Calculated properties

r²SCAN+rVV10 gives P42/mnm MoO2(100) on Pmn21 Cu2MgSiS4(010) a shortest nearest-neighbor distance across the interface of 2.02 Å and an interface dipole barrier of 0.640 eV.

r²SCAN+rVV10 gives wurtz-stannite Cu2HgSiSe4 (010) covered by cubic MgPd (111) a shortest nearest-neighbor distance across the interface of 2.54 Å and an interface dipole barrier of -0.166 eV.

r²SCAN+rVV10 predicts that tetragonal Pb2ZrTiO6 (100) [perovskite (110)] covered by face-centered cubic Ag (100), lattice match 4 has a shortest nearest-neighbor distance across the interface of 2.23 Å.

r²SCAN+rVV10 predicts that Pnma PtSi(101) on P-4m2 InGaSb2(100) [zincblende (110)] has a shortest nearest-neighbor distance across the interface of 2.42 Å and an interface dipole barrier of 0.80 eV.